Simulation summary

PET-OMat-S+D3(BJ) (machine-learned potential) run on Xe [Im-3m], at a pressure of 4 GPa finished: H − H_fcc = -0.42 meV per atom